- Li2SnCl6 (space group P-31m): r2SCAN+rVV10 density 2.85 g/cm^3, decomposition energy (negative if stable) -47 meV per atom, cohesive energy Ec 3.27 eV/atom
- MgNiN (space group P42/mmc): DFT-PBE density 4.39 g/cm^3, cohesive energy Ec 4.16 eV/atom, electronic DOS g(EF) 0.65 per eV per atom
- Si3HfCN3 (space group P4mm): SevenNet-0 (machine-learned potential) lowest zone-center optical phonon frequency (negative if imaginary) -432.7 cm⁻¹
- hexagonal CaZnPCl (space group P63mc), temperature: 300: PET-MAD, anharmonic (SCPH), on a structure that the potential relaxed and DFT didn't minimum static SCPH frequency in the supercell at 300 K with a machine-learning interatomic potential 29 cm⁻¹, static frequency of the softest cell-doubling mode at 300 K (SCPH, machine-learned potential) 29 cm⁻¹, SCPH anharmonicity score at 300 K computed with a machine-learned interatomic potential 0.24, vibrational free energy F_vib at T = 300 K (SCPH, ML potential) -13.3 meV per atom, SCPH stabilisation temperature with a machine-learned force field 0.0 K
- orthorhombic KRe3O2N4 (space group Amm2): hybrid DFT (HSE06) calculated bandgap 1.11 eV
- Gd9C2O6Cl2 (space group R-3m): DFT-PBE density 7.99 g/cm^3, decomposition energy (negative if stable) 93 meV per atom, cohesive energy Ec 5.90 eV/atom, electronic DOS g(EF) 0.35 per eV per atom
- monoclinic InAl2GaSe6 (space group Cm), two-dimensional structure, 1-layer: PBE+D3(BJ) cleavage energy 0.43 J m⁻²
- tetragonal Pd2SCl2 (space group I41/amd): r2SCAN+rVV10 with independent particles and r2SCAN+rVV10's gap independent-particle electronic dielectric constant 6.88, variation of the optical absorption onset with polarisation 0.19 eV
- hexagonal ZnMoN2 (space group P63mc): r2SCAN with spin-orbit coupling r2SCAN spin splitting at the valence band maximum 0.000 meV, Rashba spin-orbit coupling strength at the top of the valence band in r2SCAN 0.05 eV Å, r2SCAN spin splitting at the conduction band minimum 47 meV, valence-band-edge valley splitting calculated with r²SCAN 0.000 meV
- trigonal cobalt monosulfide (space group P-3m1): r2SCAN+rVV10 largest site-resolved magnetic moment 1.42 μ_B, Js 0.00 T, absolute DOS spin polarization at EF 0.0 %, energy gain of the FM state over the most stable alternative spin configuration -46.7 meV per magnetic atom
- AgCuAl2 (space group P3m1): DFT-PBEsol basal-plane ρλ 10.75 10⁻¹⁶ Ω m², ρ0 × λ (∥ c) 11.99 10⁻¹⁶ Ω m², Voigt-Reuss-Hill Poisson ratio ν_VRH 0.371, polycrystalline P-wave velocity 4.875 km/s, transverse wave speed cT in a polycrystalline solid 2.209 km/s, elastic Debye temperature θD 300.9 K
- cubic MnRhTe (space group F-43m): DFT (r2SCAN) calculated bandgap 0.00 eV
- cubic V3NbN4 (space group Pm-3m): DFT-PBE V/N 9.3 Å3/atom
- cubic BAs (space group F-43m), at 12 GPa: GW (G0W0@PBEsol) calculated direct band gap 4.218 eV; vs experiment: BAs (F-43m) at ambient pressure: smallest direct gap 4.12 eV (298 K, ellipsometry)
- tetragonal CsTiF5 (space group P4/m): DFT (r2SCAN) magnetization M 0.00 μB per atom
- monoclinic ferrous titanate (space group Cc): PBEsol+DMFT at 600 K relative spectral weight of the magnetic ions at the poorer edge of that gap 8 %
- tetragonal rubidium azide (space group P4/mmm): DFT-PBEsol static dielectric constant 6.3
- rhombohedral B2Al5P2As5 (space group R3m): GFN1-xTB (tight binding) lowest zone-center optical phonon frequency (negative if imaginary) 14.37 cm⁻¹
- orthorhombic CsAuS (space group Cmcm): r2SCAN+rVV10 density 6.21 g/cm^3, decomposition energy (negative if stable) -37 meV per atom, cohesive energy Ec 3.45 eV/atom
- trigonal TiRu3Sn2 (space group P-3m1): DFT (r2SCAN) density 10.40 g/cm^3, cohesive energy Ec 5.46 eV/atom
- monoclinic Ba2MgCl6 (space group C2/m): r2SCAN+rVV10 density 3.66 g/cm^3, decomposition energy (negative if stable) 35 meV per atom, cohesive energy Ec 4.30 eV/atom
- tetragonal ZrNb2Os (space group P42/mmc): DFT (LDA) density 11.37 g/cm^3, electronic DOS g(EF) 0.90 per eV per atom
- cubic Ga4Sb3N (space group P-43m): DFT-PBEsol density 5.863 g/cm^3, mean nearest-neighbour (NN) spacing 2.278 Å, lattice constant a 5.712 Å, average distance between Sb and its 4 nearest neighbours 2.640 Å, average distance between N and its 4 nearest neighbours 2.062 Å
- cubic CoAuAl2 (space group Fm-3m): DFT (r2SCAN) (remark: without LO-TO splitting) maximum zone-center phonon frequency (no LO-TO splitting) 299 cm⁻¹